| Formula | Space group | System | Theory | Lattice thermal conductivity along c at 300 K by the Boltzmann equation in HSE06 [W/(m K)] | experiment |
|---|---|---|---|---|---|
| CuZn<sub>2</sub>GaTe<sub>4</sub> | I-42m, no. 121 | temperature: 300 | HSE06 | 10.98 | - |
| orthorhombic CaTiO<sub>3</sub> | Pnma, no. 62 | temperature: 300 | HSE06 | 2.95 | thermal conductivity 4.7 W/(m K) (ceramic, 298 K, 2.2% porosity) |